Crystal & Space group & Method & Result \\
\hline
Sc5Cu2Bi & I4/mcm & r²SCAN & electron occupation of the 6p subshell per bismuth atom 4.0; Bi 6p-band center vs. E$_F$ (occupied states) -3.23 eV \\
NASICON-type PbZr$_4$P$_6$O$_{24}$ & - & r²SCAN & mean Bader basin volume V$_{Bader}$ of Pb 24.1 Å3; mean Bader basin volume V$_{Bader}$ of Zr 10.1 Å3; mean Bader basin volume V$_{Bader}$ of P 2.8 Å3; mean Bader basin volume V$_{Bader}$ of O 16.9 Å3 \\